When Sr3IrN3 (P63/m) is calculated with r2SCAN meta-GGA, the conventional cell volume (14 atoms) is 270.9 Å³.

When TiNb<sub>2</sub>C<sub>2</sub> (Immm) is calculated with r2SCAN+SOC, the unit cell volume (Z = 2) is 129.0 Å³ and the volume per atom is 12.90 Å³.

When BeCdSe2 (Pna21) is calculated with r2SCAN meta-GGA, the unit-cell volume (Z = 4) is 355.6 Å³ and the volume per atom is 22.23 Å³.

We ran r2SCAN meta-GGA on Sc<sub>2</sub>CoCGe (C2/m) and found that its volume of the unit cell (20 atoms) is 281.3 Å³.